With DFT-PBEsol, we obtain for MgZrPt4Ga2 (Amm2) a unit cell volume (16 atoms) of 259.3 Å³ and a volume per atom of 16.21 Å³.
Calculations on trigonal ordered WSe1.75Te0.25 (P3m1) with PET-MAD-S 1.6+D3(BJ) (machine-learned potential) yield a volume of the conventional unit cell of 255.9 Å³, a number of atoms in the cell of 12 and a volume per atom of 21.33 Å³.
With DFT-PBEsol, we obtain for hexagonal KZnSb (P6_3/mmc) a unit-cell volume of 182.8 Å³ and a number of atoms in the cell of 6.
With MACE-MPA-0 (machine-learned potential), we obtain for monoclinic KZnAsO4 (C2) a unit cell volume of 252.4 Å³ and a number of formula units Z of 2.
Calculations on monoclinic BaAgSi2P3 (P2_1/m) with MACE-MPA-0 (machine-learned potential) yield a conventional cell volume (14 atoms) of 329.0 Å³.
With MACE-MPA-0 (machine-learned potential), we obtain for Ca4SnPbO8 (P2/m) a volume of the conventional unit cell (Z = 1) of 195.0 Å³.
Calculations on hexagonal GdNi5 (P6/mmm) with MACE-MPA-0 (machine-learned potential) yield a volume of the unit cell of 82.60 Å³ and a number of atoms in the cell of 6.
With MACE-MPA-0 (machine-learned potential), we obtain for cubic PdTe2 (Pa-3) a conventional cell volume (12 atoms) of 300.6 Å³.
With SevenNet-0 (machine-learned potential), we obtain for tetragonal BaMnIrAs2 (I-4m2) a unit cell volume (10 atoms) of 218.8 Å³ and a volume per atom of 21.88 Å³.
With DFT-PBEsol, we obtain for monoclinic BaMnBi2O8 (C2/m) a volume of the unit cell of 367.5 Å³, a number of formula units Z of 2 and a volume per atom of 15.31 Å³.
With r2SCAN+rVV10, we obtain for monoclinic CsBiSnSe4 (P2_1/m) a unit cell volume of 469.1 Å³ and a number of formula units Z of 2.
With DFT-r2SCAN, we obtain for cubic HfFe4Pd (F-43m) a unit cell volume (24 atoms) of 329.0 Å³.
With DFT-PBEsol, we obtain for monoclinic Sr2SnH8 (C2/m) a volume of the unit cell (22 atoms) of 313.4 Å³.
Calculations on orthorhombic AgSbSe3 (Cmcm) with mBEEF yield a unit cell volume (Z = 4) of 511.1 Å³.
Calculations on monoclinic SiGe (Cm) with GFN1-xTB (tight binding) yield a volume of the conventional unit cell of 277.1 Å³, a number of formula units Z of 6 and a volume per atom of 23.09 Å³.
Calculations on trigonal Rb2KNb3O9 (P3m1) with DFT-PBEsol yield a unit-cell volume (Z = 1) of 198.3 Å³.
With DFT-PBEsol, we obtain for orthorhombic BaCu2Al (Pmmn) a unit cell volume (Z = 2) of 178.8 Å³.
With r2SCAN+U, we obtain for monoclinic Na2FeO3 (Cc) a unit cell volume (Z = 4) of 276.5 Å³.
With DFT-PBE, we obtain for monoclinic Hf3ZrO8 (C2/c) a conventional cell volume of 545.1 Å³, a number of formula units Z of 4 and a volume per atom of 11.36 Å³.
With MACE-MPA-0 (machine-learned potential), we obtain for AlPbO3 (P-31m) a unit-cell volume (Z = 2) of 163.0 Å³.
Calculations on cubic NbSn (P2_13) with DFT-r2SCAN yield a unit cell volume of 161.8 Å³ and a number of atoms in the cell of 8.
With DFT-PBE, we obtain for cubic PdCd3 (Pm-3m) a unit cell volume of 77.12 Å³ and a number of formula units Z of 1.
Calculations on tetragonal Hf2VMoGa2 (P-4m2) with DFT (LDA) yield a unit-cell volume of 97.61 Å³ and a number of atoms in the cell of 6.
With DFT-r2SCAN, we obtain for orthorhombic Pt3AgB (Imm2) a unit cell volume of 143.0 Å³ and a number of atoms in the cell of 10.
Calculations on trigonal HfNbInC (P-3m1) with DFT-r2SCAN yield a unit cell volume (Z = 2) of 133.4 Å³.
Calculations on orthorhombic Hg2ZnTe3 (Imm2) with Stillinger-Weber (force field) yield a cell volume of 381.8 Å³ and a number of formula units Z of 2.
Calculations on BaLaI5 (C2/c) with PET-OMat-S (machine-learned potential) yield a conventional cell volume (Z = 4) of 1162 Å³ and a volume per atom of 41.51 Å³.
With DFT-r2SCAN, we obtain for orthorhombic Cu2MnSe4 (Imma) a volume of the unit cell (Z = 4) of 553.3 Å³.
With DFT-r2SCAN, we obtain for Li3AgTe2 (Ibam) a cell volume of 560.2 Å³, a number of atoms in the cell of 24 and a volume per atom of 23.34 Å³.
With GFN1-xTB (tight binding), we obtain for orthorhombic Ga2Al2AsP3 (Fmm2) a unit cell volume of 704.1 Å³, a number of formula units Z of 4 and a volume per atom of 22.00 Å³.
Calculations on rhombohedral Hg4BeSe2Te3 (R3m) with DFT-PBEsol yield a cell volume (hexagonal axes) of 897.8 Å³, a number of formula units Z of 3 and a volume per atom of 29.93 Å³.
Calculations on monoclinic FeNb2O6 (C2/m) with r2SCAN+U yield a conventional cell volume of 211.1 Å³ and a number of formula units Z of 2.